Calculated properties

InGaSbP in Cm by GGA-PBEsol -> unit cell volume 640.4 Å³, number of formula units Z 6
Sn2GeSi5 in Amm2 by HSE -> unit cell volume 380.0 Å³, number of formula units Z 2
iron tin antimonide (Fe6SnSb) in P-6m2 by r²SCAN -> unit cell volume 113.8 Å³, number of atoms in the cell 8
tungsten silicide (W4Si3) in I4/mcm by r²SCAN -> unit cell volume 789.6 Å³, number of formula units Z 8, volume per atom 14.10 Å³